Computed values

Ba2ZnCl6 [Fm-3m, cubic] by r²SCAN+rVV10 => net magnetic moment 0.0 μB/atom
Li7Co2O7 [P-31m, trigonal] by r2SCAN meta-GGA (remark: the magnetic order is undecided) => net magnetic moment 0.1 μB/atom
Cr2PI [Pmn21, orthorhombic], under uniaxial strain of -1% in the [001] direction by DFT (PBE) => net magnetic moment 0.0 μB/atom
Fe3Ir4Al [P4/mmm, tetragonal] by r2SCAN meta-GGA => net magnetic moment 0.6 μB/atom
In2ZrCl6 [Fm-3m] by r²SCAN+rVV10 => net magnetic moment 0.0 μB/atom
magnesium nitride chloride (Mg2NCl) [P3m1, trigonal] by r2SCAN meta-GGA => net magnetic moment 0.0 μB/atom
Na2YAuO3 [P4/mmm, tetragonal] by r²SCAN+rVV10 => net magnetic moment 0.0 μB/atom
KNaRh4As4 [P4/mmm] by r2SCAN meta-GGA => net magnetic moment 0.0 μB/atom
lithium superoxide (LiO2) [Pnma, orthorhombic] by r2SCAN meta-GGA => net magnetic moment 0.3 μB/atom
Tl2Cd2Te3 [I-4m2] by r2SCAN meta-GGA => net magnetic moment 0.0 μB/atom
molybdenum disulfide (MoS2) [Pm, monoclinic] by DFT (PBE) => net magnetic moment 0.0 μB/atom
Cs4KGdS4 [I-4] by DFT (PBE) => net magnetic moment 0.7 μB/atom